Computed values

Compound  Space group  Functional  Remark  Result
Mg16GeC7  Fm-3m, cubic  r2SCANh  -  net magnetic moment 0.00 μB/formula unit
VO2  P21/c  DFT-LDA  -  magnetic moment 0.98 μB/formula unit
SiF  R-3m, rhombohedral  r2SCAN+rVV10  -  total spin moment per formula unit 0.00 μB
Zn3BeO4  Pmn21, orthorhombic  r2SCAN+rVV10  -  magnetic moment per formula unit 0.00 μB
Co4MnS8  C2/m, monoclinic  r2SCAN meta-GGA  -  magnetic moment per formula unit 3.26 μB
Fe5Sn  P-3m1  r2SCAN meta-GGA  -  total spin moment 13.14 μB per formula unit
Na2Li2NbO4  I4/mmm, tetragonal  r2SCAN meta-GGA  the magnetic order is undecided  net magnetic moment 0.71 μB per formula unit
LiSrGaN2  P2/m, monoclinic  r2SCAN meta-GGA  -  net moment per formula unit 0.00 μB